First-principles data

ZnH(OH) in P3m1
functional: r2SCAN+rVV10
unit cell volume: 39.60 Å³
number of formula units Z: 1
volume per atom: 9.900 Å³

BaSrNb2O6 in P4/mmm, no. 123
functional: MACE-MPA-0 (machine-learned potential)
unit cell volume: 139.3 Å³
number of formula units Z: 1

NbVF6 in I4/m, no. 87
functional: PBE
unit cell volume: 261.1 Å³
number of atoms in the cell: 16

Cd7Al3 in C2/m, no. 12
functional: PET-MAD-S 1.6 (machine-learned potential)
unit cell volume (20 atoms): 401.6 Å³

Ti7WO16 in P1
functional: PBEsol
remark: doubtful
unit cell volume: 232.1 Å³
number of atoms in the cell: 24

VRhAs in Pnma
functional: PET-OMat-S (machine-learned potential)
unit cell volume (12 atoms): 175.3 Å³

Mn3NiN in P-4m2
functional: PBEsol
unit cell volume: 52.05 Å³
number of formula units Z: 1

Lu(ClO4)3·3H2O in P-1, no. 2
functional: r2SCAN+rVV10
unit cell volume (Z = 2): 550.0 Å³
volume per atom: 11.00 Å³

Mo4S6SeTe in P3m1
functional: GFN1-xTB (tight binding)
remark: doubtful: it relaxed to a cell whose proportions differ from the given one's by over 8%
unit cell volume: 219.2 Å³
number of atoms in the cell: 12

AgCd2TlSe4 in I-42m
functional: PBEsol
unit cell volume (16 atoms): 452.3 Å³

SrFeOsO6 in P312
functional: PBEsol
remark: doubtful
unit cell volume (Z = 1): 117.0 Å³

NaLiAgSb in F-43m
functional: r2SCAN
unit cell volume: 319.3 Å³
number of formula units Z: 4

NiPd8Au2 in P-1, no. 2
functional: r2SCAN
unit cell volume (11 atoms): 166.4 Å³
volume per atom: 15.13 Å³

TiVC2 in P63/mmc, no. 194
functional: r2SCAN
unit cell volume: 76.00 Å³
number of formula units Z: 2
volume per atom: 9.500 Å³

cubic double perovskite cesium silver indium bromide
functional: PBEsol
unit cell volume (40 atoms): 1300 Å³

TiSiC2 in P3m1
functional: PET-OMat-S (machine-learned potential)
unit cell volume (Z = 4): 190.5 Å³

La2Ni2SbP in P-6m2, no. 187
functional: r2SCAN
unit cell volume (6 atoms): 129.7 Å³

Fe6Al2B in Fm-3m, no. 225
functional: r2SCAN
unit cell volume: 423.0 Å³
number of formula units Z: 4

ScInAl2N4 in P2/m, no. 10
functional: r2SCAN
unit cell volume: 81.08 Å³
number of formula units Z: 1
volume per atom: 10.14 Å³

ScZr2Br2Cl5 in C2
functional: r2SCAN+rVV10
unit cell volume (40 atoms): 1028 Å³
volume per atom: 25.71 Å³

inverse perovskite Ti3InN
functional: SG4
unit cell volume (Z = 1): 71.61 Å³

GeSc2Te4 in I-4m2, no. 119
functional: PBEsol
unit cell volume (Z = 2): 391.0 Å³
volume per atom: 27.93 Å³

ZrIr3Ge4 in Pm, no. 6
functional: r2SCAN
unit cell volume: 134.5 Å³
number of atoms in the cell: 8
volume per atom: 16.81 Å³

BaAg2AlSn in Imm2, no. 44
functional: PET-OMat-S (machine-learned potential)
unit cell volume (Z = 2): 261.0 Å³
volume per atom: 26.10 Å³

Sr8As5H in I-4, no. 82
functional: r2SCAN+rVV10
unit cell volume: 825.4 Å³
number of atoms in the cell: 28

Ag2AlGaSTe3 in P1, no. 1
functional: HSE06
unit cell volume (8 atoms): 225.8 Å³

As (arsenic) in Pm-3m, no. 221
functional: vdW-DF
unit cell volume (1 atom): 22.81 Å³

tetragonal pentamolybdenum trisilicide in I4/mcm, no. 140
functional: revPBE
unit cell volume: 465.6 Å³
number of formula units Z: 4

TiNb2O7 (titanium niobium oxide) in P1, no. 1
functional: r2SCAN
unit cell volume: 801.0 Å³
number of atoms in the cell: 60

Li5H4F in R-3m, no. 166
functional: vdW-DF2
unit cell volume (hexagonal axes, Z = 3): 247.2 Å³

RuPtCuAl3 in Amm2, no. 38
functional: r2SCAN
unit cell volume (Z = 2): 166.3 Å³

palmierite-type Ba3Nb2O8
functional: r2SCAN
unit cell volume (hexagonal axes, 39 atoms): 679.8 Å³